First-principles data

[r2SCAN] Nb2Ag (I4/mmm): unit cell volume (Z = 2) = 106.2 Å³, volume per atom = 17.70 Å³
[r2SCAN+rVV10] LaMgAsS4 (C2): unit cell volume = 605.1 Å³, number of formula units Z = 4